Calculations on Ti4Ni3Pd (R-3m) with r²SCAN yield a reflectance at 450 nm of 50 %, a reflectance at 550 nm of 42 %, a reflectance at 633 nm of 40 % and a reflectance at 650 nm of 42 %.
Calculations on Si–Na–Zr–Ti–O glass (20.3 at.% Si, 10 at.% Na, 4.6 at.% Zr, 3.4 at.% Ti and 61.7 at.% O) with r²SCAN+rVV10 (remark: a learned potential made the glass) yield a harmonic specific heat at 100 K of 0.290 J/(g K), a harmonic specific heat at 150 K of 0.432 J/(g K), a harmonic specific heat at 200 K of 0.543 J/(g K), a harmonic specific heat at 250 K of 0.632 J/(g K), a harmonic specific heat at room temperature of 0.703 J/(g K) and a harmonic specific heat at 400 K of 0.807 J/(g K).